Within r2SCAN with HSE06 band edges, a Pd-on-Bi antisite defect (Pd_Bi) in roterbärite (BiCuPdSe3) (remark: further charges may be stable) is found to have a number of unpaired electrons in the 0 charge state of 1 and a number of unpaired electrons in the -1 charge state of 2. Within r2SCAN with HSE06 band edges, La on Ba's site in Ba2Nb2O7 [Cmc21] (site 4a at 0 0.2 0.43) (remark: further charges may be stable) is found to have a number of unpaired electrons in the +1 charge state of 0.00 and a number of unpaired electrons in the 0 charge state of 1. Within r2SCAN+rVV10 with HSE06 band edges, Li at the Hg position (Li_Hg) in tetragonal ordered Mg0.5Hg0.5Te [No. 122] (remark: further charges may be stable) is found to have a number of unpaired electrons in the 0 charge state of 1 and a number of unpaired electrons in the -1 charge state of 0.00. Within r2SCAN with HSE06 band edges, a Sc interstitial (Sc_i) in cubic scandium oxide [No. 206] is found to have a number of unpaired electrons in the +3 charge state of 0.00, a number of unpaired electrons in the +2 charge state of 1, a number of unpaired electrons in the +1 charge state of 0.00, a number of unpaired electrons in the 0 charge state of 1 and a number of unpaired electrons in the -1 charge state of 0.00.